Crystal  Space group  Functional  Remark  Undoped carriers of each sign (600 K) [per cm³]  Undoped carriers of each sign (900 K) [per cm³]
InGaN2  Pmc21  r2SCAN + SOC  The undoped crystal's own electrons and holes change the coefficient by 10 μV/K or more up to 10¹⁸ per cm³ at 900 K, and the second set's often at heavier doping and lower temperature too. Those values hang on the gap, and on giving electrons and holes the same relaxation time. r2SCAN usually makes a gap too narrow. HSE06 gives these bands a gap of 1.60 eV  4.9e+15  1.6e+17
CaGe$_3$S$_4$  Cmcm  HSE06 + SOC  -  4.3e+14  3.4e+16